Simulation summary

Task: estimate the r2SCAN+rVV10 result for Hg3PaSe2Br6 [No. 12].
Answer: 5d-projected electron count per Hg site in the occupied bands 9.9, centre of gravity of the occupied Hg 5d states with respect to the top of the valence band -6.81 eV, 6d-projected electron count per Pa site in the occupied bands 2.6, 5f-projected electron count per Pa site in the occupied bands 1.6, centre of gravity of the occupied Pa 5f states with respect to the top of the valence band -2.90 eV and 4p-projected electron count per Se site in the occupied bands 4.7

Task: estimate the LDA result for CoNi2Ga [No. 123].
Answer: elastic stiffness coefficient c12 213.3 GPa, elastic stiffness coefficient c13 190.8 GPa, elastic stiffness coefficient c33 307.3 GPa, elastic stiffness coefficient c44 133.1 GPa, highest spin magnetic moment among all atomic sites 1.062 μB and magnetocrystalline anisotropy energy E_MCA (positive favors an easy axis) 0.060 meV/atom

Q: What does r2SCAN+rVV10 give for ReCl6 [No. 148]?
A: The reflectivity at 450 nm is 34 %, the reflectivity at 550 nm is 39 %, the reflectivity at 633 nm is 34 % and the reflectivity at 650 nm is 33 %.

Task: estimate the r2SCAN result for β-MgPd3 [No. 221].
Answer: closest Mg–Pd contact distance 2.78 Å

Task: estimate the r2SCAN result for Ag2CdSiSSe3 [No. 8].
Answer: formation enthalpy -0.47 eV atom⁻¹

Q: What does r2SCAN give for La2PdPtZn [No. 11]?
A: The ε_2^inter(3 eV) is 13 and the ε_2^inter(5 eV) is 7.2.

Q: What does r2SCAN give for Y3ReO7 [No. 20]?
A: The antiferromagnetic-to-paramagnetic transition temperature is 58 K.

Task: estimate the HSE06 result for Au2NbVS4 [P-6m2].
Answer: computed direct gap E_g^dir 0.53 eV